Simulation summary

Formula & Space group & Method & Ratio of absorption cross-section to particle volume for a small sphere suspended in water at wavelengths of 400 to 700 nm [μm²/μm³] & Ratio of absorption cross-section to particle volume for a small sphere suspended in water at wavelengths of 700 to 1350 nm [μm²/μm³] \\
\hline
YAuZn$_{3}$ & #63 & DFT (r2SCAN) & 26 & 3.2 \\
SrZn$_{2}$Ge$_{2}$ & #12 & DFT (r2SCAN) & 9.9 & 3.4 \\
Ce$_{2}$Ru$_{2}$Pb & #65 & DFT (r2SCAN) & 9.9 & 3.2 \\
Ca$_{2}$Ag$_{12}$Al$_{5}$ & #166 & DFT (r2SCAN) & 21 & 2.6 \\